compound & symmetry & case & method & remark & r2SCAN dissociative adsorption energy of H₂O (adjacent fragments) [eV] \\
\hline
Zr₉Au₄C₆ & R-3m & (0001) face & r²SCAN & on (0001), O next to Au, H to Au and Zr & 0.46 \\